When Cs2ThI6 (P-3m1) is calculated with MACE-MPA-0 (machine-learned potential), the unit cell volume is 468.8 Å³ and the number of atoms in the cell is 9.

When Cu3Al (I4/mmm) is calculated with r2SCAN+rVV10, the cell volume (Z = 2) is 95.45 Å³ and the volume per atom is 11.93 Å³.

When Ba3InN (C2/m) is calculated with r²SCAN, the cell volume (20 atoms) is 726.2 Å³ and the volume per atom is 36.31 Å³.

When clinopyroxene CaMnSi2O6 is calculated with r2SCAN+U, the cell volume V (40 atoms) is 462.8 Å³ and the volume per atom is 11.57 Å³.

When Fe2OsO6 (P42/mnm) is calculated with r2SCAN+U, the unit cell volume (Z = 2) is 189.7 Å³.

When CaHgO2 (R-3m) is calculated with LDA, the unit cell volume (hexagonal axes, 12 atoms) is 194.4 Å³.

We ran LDA on SrMgCo2Si2 (P-3m1) and found that its volume of the conventional unit cell (6 atoms) is 98.31 Å³ and its volume per atom is 16.39 Å³.

We ran r2SCAN+rVV10 on Sn3O4 (tritin tetraoxide) (P42/mbc) and found that its unit cell volume (Z = 4) is 460.3 Å³.